Calculated properties

Compound  Symmetry  Case  experimental value  Theory  Result
Al5As3N2  I-4m2  -  -  r²SCAN+D3(BJ)-ATM  lowest optical phonon at the zone centre (negative if imaginary) 78.58 cm⁻¹; mean electronic relative permittivity 7.552; long-wavelength refractive index (mean over directions) 2.748
CaN2Re  P4/mmm  -  -  r2SCAN  electrons per atom (filled shells, Re 5d) 5.1; band centre from the Fermi level (filled shells, Re 5d) -3.72 eV; electrons per atom (filled shells, N 2p) 4.2; band centre from the Fermi level (filled shells, N 2p) -4.12 eV
BaO4Tb2  Pnma  temp. 600 K  -  r2SCAN  median speed (heat carriers along the worst direction) 2.0 km/s; median lifetime (heat carriers along the worst direction) 11 ps
MoNi9Ti2  P4/mmm  -  -  r2SCAN  volume 11.5 Å³/atom
AlN  P63/mmc  -  AlN (wurtzite, P63mc): formation enthalpy -318.4 kJ/mol (300 K)  RPA@r²SCAN  formation energy -1.28 eV/atom
Ag4Se4Ti  I-42m  -  -  r²SCAN+rVV10  hydrostatic bulk modulus 43.4 GPa
Cs2KAl3F12  R-3m  -  -  r2SCAN  static dielectric constant 6.9
tetragonal LaOF(100)/monoclinic BiScO3(010) heterojunction  -  -  -  r²SCAN+rVV10 with HSE06 band edges  valence offset (film less substrate) -0.27 eV; conduction offset (film less substrate) 2.53 eV